When rhombohedral intermetallic Sc4Ag2AuAl [R-3m] is calculated with HSEsol+SOC, the density of states within about 0.2 eV of the Fermi level is 0.520 states/eV per atom.